DFT results

At the r2SCAN+U shifted to the HSE06 gap level, the cobalt gallium chromium oxide CoGaCrO4 (P4122, no. 91) shows a n_∞ of 2.06, an optical dielectric constant of 4.23, an optical constant n at 589 nm of 2.11, a static electronic birefringence of 0.017, a birefringence at 589 nm of 0.023 and a ν_d of 27.
At the r2SCAN+rVV10 level, the thallium protactinium zirconium selenide Tl2PaZr2Se6 (C2/m, no. 12) shows a Pa-projected spin moment magnitude from a calculation with spin-orbit coupling of 0.86 μ_B, a Zr-projected spin moment magnitude from a calculation with spin-orbit coupling of 0.46 μ_B and a total spin magnetic moment with spin-orbit coupling of 2.85 μB per formula unit.
According to MACE-MPA-0 (machine-learned potential), SiGe2P4 (Fd-3m, no. 227) has a VRH shear modulus G of 20.20 GPa, a Hill Young's modulus E_H of 56.01 GPa, an elastic tensor component C11 of 93.30 GPa, an elastic tensor component C12 of 76.46 GPa, an elastic tensor component C44 of 35.79 GPa and a highest phonon frequency at q = 0 for the cell used in the calculation of 355.9 cm-1.
At the r2SCAN with spin–orbit coupling level, bismuth tetroxide (BiO2) (Pmc21, no. 26) shows a VB spin splitting of 1 meV, a CB spin splitting of 7 meV and a conduction band spin splitting parameter α_c of 0.23 eV Å.
According to HSE06, the yttrium gallium fluoride YGaF6 (Fm-3m, no. 225) has a theoretical band gap of 9.0 eV.
At the HSE06 level, As on the Y site in a-Y2O3 (remark: this method missed its lab check; a learned potential made the glass; often inside a band) shows a σ[ε_vert(0→+1) − E_VBM] over sites of 0.05 eV.
At the r2SCAN level, a (111)-oriented surface of HoIr2 intermetallic (Fd-3m, no. 227) (terminated by a half-occupied layer of Ho, with 3 Ir beneath) shows an electron work function of 3.1 eV.
At the r2SCAN level, AgSbSe2F6 (C2/c) shows a Bader volume averaged over Ag sites of 21.2 Å3, a Bader volume averaged over Sb sites of 8.2 Å3, a Bader volume averaged over Se sites of 28.4 Å3 and a Bader volume averaged over F sites of 16.0 Å3.
At the PET-MAD-S 1.6 (machine-learned potential) level, BaMg2Au2 intermetallic (I4/mmm, no. 139) shows a minimum optical phonon frequency ω_min at the Γ point (imaginary modes negative) of 69.81 cm-1.
At the r2SCAN level, TiMo3 intermetallic (Immm, no. 71) shows a shear modulus of 86 GPa and an E-modulus of 230 GPa.
According to PBEsol, CdGaAlSe3Te (P1, no. 1) has a theoretical minimum direct energy gap of 1.555 eV.
According to r2SCAN, ScAu2Si (Cmcm) has a ρλ figure of merit along the worst transport axis of 25.8 ×10⁻¹⁶ Ω m².
At the PBEsol level, Hf2Ti3N5 (I4/mmm) shows a formation enthalpy of -1.9 eV atom⁻¹.
At the r2SCAN with the coupling to phonons level, Y6Al2CH (Fm-3m, no. 225) (spin-orbit: if heavy) shows a Sommerfeld coefficient γ (r2SCAN, SOC-corrected where applicable) of 17.04 mJ/(mol K²).
At the optB88-vdW level, Al substituting for Ni in KNi2Sb2P2 (Immm) (12.5% Al) shows a density of states N(E) averaged over approximately E_F ± 0.4 eV of 0.436 states/eV per atom.
At the r2SCAN level, Pt2AgZn2 (P4/mbm) shows a ρλ figure of merit along the worst transport axis of 15.0 ×10⁻¹⁶ Ω m².
According to r2SCAN, the magnesium nickel germanide Mg2NiGe (P63/mmc, no. 194) has a mean imaginary part of the interband dielectric function from 800 to 2500 nm of 16.
According to r2SCAN, BaCu2SiS4 (I222, no. 23) has a slope of E_g versus pressure of -94.2 meV/GPa, a theoretical volumetric deformation potential of the energy gap of 3.13 eV, a theoretical direct band gap deformation potential ∂E_g,dir/∂ln V of 3.13 eV and a bulk modulus (K) of 33.2 GPa.
According to PBEsol, CaYPd4Ga2 intermetallic (P-6m2, no. 187) has an average volume per atom of 18 Å3/atom.
At the r2SCAN level, Ca2RhAu intermetallic (P4/mmm, no. 123) shows an average Ca Bader charge of 1.32 e, an average Rh Bader charge of -1.48 e and an average Au Bader charge of -1.16 e.
At the r2SCAN level, the vanadium copper silicide VCuSi (Pnma, no. 62) shows a magnitude of the Cu quadrupole coupling constant of 5.38 MHz, a highest zero-field quadrupole resonance frequency of the Cu nuclei of 2.69 MHz, an electric field gradient (EFG) V_zz at silicon nuclei of 1.76 ×10²¹ V/m² and an EFG asymmetry parameter η at the Si site of 0.52.
According to r2SCAN with HSE06 band edges, an O self-interstitial in zincite (zinc(II) oxide) (Δμ at the growth limit of lowest defect ΔH_f) (remark: further charges may be stable) has a defect formation energy ΔH_D,q (q = 0, E_F = E_V) of 2.96 eV, a defect formation energy ΔH_D,q (q = -1, E_F = E_V) of 5.61 eV and a defect formation energy ΔH_D,q (q = -2, E_F = E_V) of 7.90 eV.
According to r2SCAN+rVV10, yttrium sesquiselenide (Y2Se3) (Fddd, no. 70) has a formation enthalpy of -2.2 eV atom⁻¹.
At the HSE06 level, CsLa2AgSe4 (Cmcm) shows a theoretical E_g^dir of 2.18 eV and a theoretical fundamental gap including spin–orbit effects of 2.08 eV.